When InAl2N3 (indium aluminum nitride) (Imm2, no. 44) ((001)-plane biaxial strain: +1.2%) is calculated with PBEsol (remark: without LO-TO splitting), the highest optical phonon frequency at Γ is 705 cm^-1.